First-principles data

Compound; Symmetry; Functional; Remark; Result
Ni3Sb; #194; GGA-PBEsol; -; cell volume (8 atoms) 99.55 Å³
ZrSn; #123; r²SCAN; -; "volume of the conventional unit cell 44.58 Å³; number of atoms in the cell 2; volume per atom 22.29 Å³"
β-Sn; I41/amd; rVV10; -; volume of the conventional unit cell (4 atoms) 118.3 Å³
C54 TiGe2; #70; PET-OMAD-S (machine-learned potential); -; "unit-cell volume 371.6 Å³; number of atoms in the cell 24"
Ba3Al3CdAu4; #8; r²SCAN; -; cell volume V (22 atoms) 569.4 Å³
ordered MoS1.5Se0.5; #164; LDA; -; cell volume (12 atoms) 211.8 Å³
CdZnTe2; P-4m2; GGA-PBEsol; -; "unit cell volume 123.8 Å³; number of atoms in the cell 4"
Ta4Co3; #191; EAM (force field); -; "unit cell volume (7 atoms) 105.2 Å³; volume per atom 15.03 Å³"
Ta4Bi2P3; #194; r²SCAN+D4; -; "unit cell volume 352.6 Å³; number of formula units Z 2; volume per atom 19.59 Å³"
Zr2VW3; #166; GGA-PBE; -; unit cell volume (hexagonal axes, Z = 3) 326.5 Å³
NbSiC2; #156; PET-MAD-S 1.6 (machine-learned potential); -; "cell volume 49.59 Å³; number of atoms in the cell 4"
SnSi3O8; #160; MACE-MPA-0+D3(BJ) (machine-learned potential); -; "unit cell volume (hexagonal axes) 706.4 Å³; number of formula units Z 3"
YBi3Mo4N12; #5; r²SCAN; -; cell volume V (Z = 2) 632.4 Å³
YCuAl5; #123; HSEsol; -; unit cell volume (7 atoms) 122.3 Å³
LiCrH2; #123; r²SCAN; -; unit-cell volume (Z = 1) 38.28 Å³
ThOs2O6; P21/m; r²SCAN; -; conventional cell volume (Z = 2) 221.4 Å³
MgCd4SeTe4; #160; r²SCAN50; -; volume of the unit cell (hexagonal axes, 30 atoms) 985.0 Å³
AlB4N3As2; #8; rev-vdW-DF2; -; "unit cell volume 265.2 Å³; number of atoms in the cell 20"
Co5Ge; Amm2; GGA-PBEsol; doubtful: it relaxed to a cell whose proportions differ from the given one's by over 8%; "cell volume V 128.7 Å³; number of formula units Z 2"
VGeO4; #109; SCAN; -; "unit cell volume 230.9 Å³; number of formula units Z 4"
SrHg3Ga; #107; GAM; doubtful: it relaxed to a cell whose proportions differ from the given one's by over 8%; cell volume V (10 atoms) 308.8 Å³
CuIrO3; #167; SevenNet-0 (machine-learned potential); -; "conventional cell volume (hexagonal axes, 30 atoms) 321.9 Å³; volume per atom 10.73 Å³"
LiZrRhGe; #216; GGA-PBEsol; -; "unit cell volume 236.6 Å³; number of atoms in the cell 16; volume per atom 14.79 Å³"
LuPdPb; #189; r²SCAN; -; cell volume (9 atoms) 195.7 Å³
TiVNiAl7; #139; r²SCAN; -; cell volume V (40 atoms) 576.8 Å³
CaBrF; #216; PBEsol+D3(BJ); -; unit cell volume (12 atoms) 253.3 Å³
RuAl2; Pnma; HSE; -; "unit cell volume 164.9 Å³; number of atoms in the cell 12; volume per atom 13.75 Å³"
tetragonal Heusler FeRh2Sb; -; GGA-PBEsol; -; "unit cell volume (Z = 2) 116.0 Å³; volume per atom 14.50 Å³"
Sn2CGe; P-4m2; r²SCAN; -; cell volume V (Z = 1) 87.70 Å³
Li2TaNbO6; #12; GGA-PBEsol; -; "unit cell volume 476.7 Å³; number of atoms in the cell 40"
SnGeSi7C3; #8; GGA-PBEsol; -; "cell volume 370.7 Å³; number of formula units Z 2"
(NO2)Zr2(PO4)F6; #109; r²SCAN; -; "unit cell volume (Z = 4) 1383 Å³; volume per atom 21.61 Å³"